ZnCo2Sc5 (space group #140)
functional: r2SCAN
minimum Sc–Co interatomic distance: 2.64 Å
minimum Sc–Zn interatomic distance: 2.98 Å

a-(ZrO2)0.851(La2O3)0.149
functional: r2SCAN
remark: a learned potential made the glass
DC dielectric constant: 23.879

Ge (space group #96), 300 K
functional: r2SCAN
median mean free path of heat carriers: 380 nm
median v_g of heat-carrying phonons: 2.7 km s⁻¹
median phonon scattering time for heat-carrying modes: 110 ps

Ba2Co2Ge2N (space group P-1)
functional: r2SCAN
formation energy from the elements: -0.50 eV/atom

Pd3Y2Zn (space group #123)
functional: HSE06
calculated E_g: 0.00 eV

BaNb3S6 (space group P63/mcm)
functional: r2SCAN
B_0: 64 GPa

Al2Ta3Zr (space group #42)
functional: optB88-vdW
density of electronic states g(E) within roughly 0.2 eV on either side of the Fermi level: 0.498 states/eV per atom

Ag4Si (space group #121)
functional: HSE06
formation energy from the elements: 0.09 eV/atom

YLaO3 (space group #164), uniaxial strain ε = +2% along [0001]
functional: HSE06+BSE
remark: doubtful
binding energy E_b of the lowest-energy direct exciton: 0.527 eV
n at 589 nm including e–h interaction: 2.152

MgCa4Te4S (space group #71)
functional: PBEsol
remark: doubtful
electron band mass: 0.38 m₀

Cu3PS4 (space group #215), with the lattice vectors of Cu3PSe4
functional: r2SCAN
lowest zone-center optical phonon frequency (negative if imaginary): 48.23 1/cm

HfZrO4 (space group P-4m2)
functional: r2SCAN
B/G ratio: 3.08
speed of sound (longitudinal): 5.82 km s⁻¹
shear sound velocity: 2.77 km s⁻¹
mean sound velocity v_m: 3.12 km s⁻¹
Debye characteristic temperature: 415 K
minimum lattice thermal conductivity κ_min: 1.3 W m-1 K-1